First-principles data

Crystal & Symmetry & Functional & Calculated Eg (direct) [eV] \\
\hline
Li2TaSbO6 & #13 & HSE & 5.06 \\